DFT results

Calculations on the (10-11) surface of Ti8CN4 (R-3m) (ending in half a plane of N over 4 Ti) with r²SCAN yield an electron work function of 4.77 eV.

Calculations on an Y vacancy (V$_\text{Y}$) in orthorhombic perovskite GaYO$_{3}$ with HSE yield a charge-state transition level (+/3−) referenced to the VBM of 1.80 eV and a charge-state transition level (+/3−) under the CBM of 4.02 eV.

With r2SCAN+U+rVV10, we obtain for FeSn(SeO3)2 (P21) an atomic volume of 13.6 Å³/atom.

Calculations on P-3m1 PtTe2(0001) on I41md NbP(001) with r2SCAN+rVV10 yield a shortest nearest-neighbour distance across the interface of 2.92 Å.

Calculations on orthorhombic PaYNaS$_{4}$ (Imma) with r2SCAN+rVV10 shifted to the HSE06 gap yield a long-wavelength index of refraction of 2.16, an electronic dielectric constant of 4.67, a refractive index at a wavelength of 589 nm of 2.25, an optical birefringence (λ → ∞) of 0.063, a double refraction for 589 nm light of 0.336 and a photon energy at which the direct absorption coefficient reaches 1 μm⁻¹ of 1.79 eV.

Calculations on LiFeF6 (R-3) with G0W0+BSE yield a binding energy of the lowest zero-momentum exciton of 3.719 eV and an energy of the first bright exciton of 3.741 eV.

With r²SCAN, we obtain for orthorhombic Lu$_{2}$Li$_{4}$O$_{5}$ (Cmmm) a ΔE(VB1–VB2) of 0.06 eV.

With MACE-MPA-0 (machine-learned potential), we obtain for monoclinic BiSnSc$_{4}$Te$_{2}$ (P2/m) (remark: without LO-TO splitting) a top zone-centre optical mode of 198 cm⁻¹.

With r²SCAN, we obtain for tetragonal SnRh$_{4}$FeMg$_{2}$ (P4/mmm) a N(E$_{F}$) of 0.21 per eV per atom.

With r2SCAN with HSE06 band edges, we obtain for N on O's site in La4Zr3O12 (P1) (site 1a at 0.66 0.49 0.18) a charge-state transition level (3+/2+) referenced to the VBM of 1.20 eV and a charge-state transition level (3+/2+) under the CBM of 4.28 eV.

Calculations on Ca2Ag3Sn (Fmmm) with r²SCAN yield a spectral width of the hyperbolic regime of 0.00 eV and an absorptive part ε$_{2}$ of the interband dielectric function averaged from 800 to 2500 nm of 36.

With r²SCAN, we obtain for orthorhombic LiSi$_{7}$B$_{6}$ (Cmce) an enthalpy of formation of -0.07 eV atom⁻¹.